Simulation summary

We ran r²SCAN on La3CuN (Pnma) and found that its reflectance (450 nm) is 40 %, its reflectance (550 nm) is 53 %, its reflectance (633 nm) is 58 % and its reflectance (650 nm) is 59 %.

When the Nb-Mo-Rh-Pt compound NbMoRhPt (Pmmm) is calculated with r²SCAN, the reflectance (450 nm) is 62 %, the reflectance (550 nm) is 65 %, the reflectance (633 nm) is 62 % and the reflectance (650 nm) is 61 %.

When LaTaSi3 (lanthanum tantalum silicide) (P63/mmc) is calculated with r²SCAN, the reflectance (450 nm) is 48 %, the reflectance (550 nm) is 50 %, the reflectance (633 nm) is 50 % and the reflectance (650 nm) is 50 %.

When ZrAuZn4 (P6/mmm) is calculated with r²SCAN, the reflectance (450 nm) is 40 %, the reflectance (550 nm) is 52 %, the reflectance (633 nm) is 55 % and the reflectance (650 nm) is 55 %.

When the Ca-Ni-Zn compound Ca3NiZn3 (C2/m) is calculated with r²SCAN, the reflectance (450 nm) is 61 %, the reflectance (550 nm) is 65 %, the reflectance (633 nm) is 65 % and the reflectance (650 nm) is 66 %.

When YRuRh2B (yttrium ruthenium rhodium boride) (P4/mmm) is calculated with r²SCAN, the reflectance (450 nm) is 58 %, the reflectance (550 nm) is 50 %, the reflectance (633 nm) is 47 % and the reflectance (650 nm) is 46 %.

We ran r²SCAN on Mg2Ga2Al (P4/mbm) and found that its reflectance (450 nm) is 78 %, its reflectance (550 nm) is 74 %, its reflectance (633 nm) is 57 % and its reflectance (650 nm) is 54 %.

When MoRh2B4 (molybdenum rhodium boride) (Immm) is calculated with r²SCAN, the reflectance (450 nm) is 54 %, the reflectance (550 nm) is 55 %, the reflectance (633 nm) is 54 % and the reflectance (650 nm) is 55 %.

When the Ta-Ni-Al compound TaNiAl (Imma) is calculated with r²SCAN, the reflectance (450 nm) is 49 %, the reflectance (550 nm) is 54 %, the reflectance (633 nm) is 57 % and the reflectance (650 nm) is 58 %.

We ran r²SCAN on the Mg-Rh-Sn compound Mg3Rh4Sn4 (Immm) and found that its reflectance (450 nm) is 47 %, its reflectance (550 nm) is 52 %, its reflectance (633 nm) is 52 % and its reflectance (650 nm) is 52 %.

When the La-Ru-In compound LaRuIn (C2/m) is calculated with r²SCAN, the reflectance (450 nm) is 54 %, the reflectance (550 nm) is 54 %, the reflectance (633 nm) is 58 % and the reflectance (650 nm) is 58 %.

When Ba2Ag3Sn (Fmmm) is calculated with r²SCAN, the reflectance (450 nm) is 46 %, the reflectance (550 nm) is 61 %, the reflectance (633 nm) is 63 % and the reflectance (650 nm) is 62 %.